Calculated properties

[HSE06 + spin-orbit coupling] CsLiN2H4S2O6 (space group P-1), electrons: Seebeck coefficient at 900 K (doping 1e+18 per cm³) = -554 μV/K, Seebeck coefficient at 900 K (doping 1e+19 per cm³) = -357 μV/K, Seebeck coefficient at 900 K (doping 1e+20 per cm³) = -172 μV/K
[HSE06 hybrid DFT] VCs2Se3 (space group Cmcm): calculated band gap = 1.38 eV
[r2SCAN meta-GGA] Rh2MnY (space group Fm-3m): volume = 16.9 Å³ per atom
[r2SCAN meta-GGA] Nb3Co3N (space group Fd-3m): states at the Fermi level = 0.86 per eV per atom
[r2SCAN meta-GGA] LaGe3 (space group Cmcm): field gradient Vzz (La) = 3.66 ×10²¹ V/m², field gradient's asymmetry (La) = 0.53, quadrupole coupling size (La) = 18.2 MHz, highest NQR line (La) = 3.79 MHz
[r2SCAN+rVV10] VRb4Se4 (space group P4_2/nmc): nearest neighbours (V–Se) = 2.35 Å, nearest neighbours (Rb–Se) = 3.47 Å
[r2SCAN+rVV10] Bi2Te3 (0001) covered by Na (111): shortest distance across = 2.91 Å
[r2SCAN with HSE06 band edges] tetragonal chalcocite (copper(I) sulfide), Cl incorporated on the S sublattice: zero phonon line (hole capture at charge 0) = 1.56 eV, relaxation energy (hole capture at charge 0) = 0.20 eV, mean phonon energy (hole capture at charge 0) = 20 meV, classical barrier to nonradiative capture (hole capture at charge 0) = 2.27 eV, emission peak if radiative (hole capture at charge 0) = 1.36 eV, emission width at 300 K (hole capture at charge 0) = 0.25 eV